compound; symmetry; functional; result
tetragonal Sc2YAs3; #123; DFT-LDA; "unit cell volume 247.6 Å³; number of formula units Z 2"
rhombohedral Cd2MgTeO6; #146; r²SCAN; unit-cell volume (hexagonal axes, 30 atoms) 349.2 Å³
CaF2; Fm-3m; SCAN+rVV10; "volume of the unit cell 160.0 Å³; number of atoms in the cell 12"
orthorhombic CdMg2Se2S; #36; MACE-MPA-0 (machine-learned potential); unit cell volume (Z = 4) 643.5 Å³
MgRh4ZnTe2; P4mm; r²SCAN; "conventional cell volume 159.4 Å³; number of formula units Z 1"
La; Im-3m; GGA-PBEsol; "volume of the unit cell 69.35 Å³; number of atoms in the cell 2"
monoclinic In5Cs7Si6O22; #6; r2SCANh; cell volume (Z = 1) 667.2 Å³
α-BaZn2As2; Pnma; GGA-PBE; "unit cell volume 474.8 Å³; number of formula units Z 4"
A15 V3Ge; -; revPBE+D3; "cell volume 101.4 Å³; number of atoms in the cell 8"
hexagonal HfS2; #186; r2SCAN+rVV10; "unit cell volume 135.1 Å³; number of atoms in the cell 6"
trigonal NbTaSeSTe2; #156; rev-vdW-DF2; "volume of the conventional unit cell 286.3 Å³; number of atoms in the cell 12"
Sn3S; R-3c; GGA-PBEsol; "conventional cell volume (hexagonal axes, Z = 6) 606.1 Å³; volume per atom 25.25 Å³"